Simulation summary

crystal; space group; functional; Debye temperature derived from elastic moduli [K]
LaAgAu3In; R3m; MACE-MPA-0 (machine-learned potential); 134.5
Sc4TiVPd6; C2/m; PET-OMat-S (machine-learned potential); 246.5